We ran GLLB-SC on ZrSnS2Se2 (P3m1, No. 156) (+2.4% biaxial strain in the (0001) plane) and found that its hole conductivity effective mass (directional harmonic mean) is 0.751 m₀.
When Na2GeN2 (I4/mmm) is calculated with DFT-r2SCAN (remark: doubtful), the hole conductivity effective mass (directional harmonic mean) is 1.813 m₀.
When CBr4 (I-42m, No. 121) is calculated with r2SCAN+D3(BJ) (remark: doubtful), the hole conductivity effective mass (directional harmonic mean) is 1.592 m₀.
When TlSnBr3 (R-3, No. 148) is calculated with MVS, the hole conductivity effective mass (directional harmonic mean) is 0.711 m₀.
When NaLi2AcBi2 (P-3m1) is calculated with WC (remark: doubtful: the gap is so narrow that the bands may be inverted), the hole conductivity effective mass (directional harmonic mean) is 0.167 m₀.
We ran vdW-DF-C09 on wolframite-type ScTaO4 (-1.2% uniaxial strain along [010]) and found that its hole conductivity effective mass (directional harmonic mean) is 2.815 m₀.
We ran DFT-r2SCAN on KBSiS4 (I-4) (remark: doubtful) and found that its hole conductivity effective mass (directional harmonic mean) is 1.349 m₀.
When TlKS (Pnma, No. 62) is calculated with SCAN, the hole conductivity effective mass (directional harmonic mean) is 1.863 m₀.
We ran DFT-r2SCAN on Sr2ZrPbO6 (Pmma, No. 51) (remark: doubtful) and found that its hole conductivity effective mass (directional harmonic mean) is 2.694 m₀.
We ran DFT-PBEsol on Bi2S2Te (Immm, No. 71) (remark: doubtful) and found that its hole conductivity effective mass (directional harmonic mean) is 0.345 m₀.
We ran DFT (LDA) on Rb2AuCl (R-3m) and found that its hole conductivity effective mass (directional harmonic mean) is 2.437 m₀.
When O3-NaScO2 (R-3m) is calculated with DFT (LDA), the hole conductivity effective mass (directional harmonic mean) is 0.964 m₀.
We ran r2SCAN+D3(BJ) on C6Br6 (P21/c, No. 14) (+1.5% biaxial strain in the (100) plane, other dimensions held) and found that its hole conductivity effective mass (directional harmonic mean) is 2.094 m₀, its energy relative to the unstrained structure is 0.640 meV per atom and its mean in-plane stress σ∥ (positive = tensile) is 0.329 GPa.
When B3N2P (Fmm2, No. 42) is calculated with rev-vdW-DF2 (remark: doubtful: the gap is so narrow that the bands may be inverted), the hole conductivity effective mass (directional harmonic mean) is 0.458 m₀.
We ran DFT-r2SCAN on HgPb3Se3Te (R3m, No. 160) and found that its hole conductivity effective mass (directional harmonic mean) is 0.553 m₀.
We ran r2SCAN+D4 on C4H6N4O3S2 (P-1, No. 2) and found that its hole conductivity effective mass (directional harmonic mean) is 6.143 m₀.